MoCu₂Se₄ in P-42m, molybdenum vacancy (VMo)
functional: r²SCAN+rVV10 with HSE06 band edges
ZPL position for hole capture by a center of charge -1: 0.94 eV
dFC (hole capture, initial charge state -1): 0.04 eV
vertical emission energy for radiative hole capture by the -1 state: 0.90 eV
luminescence band width at 300 K for capture of a hole by the defect with charge -1: 0.11 eV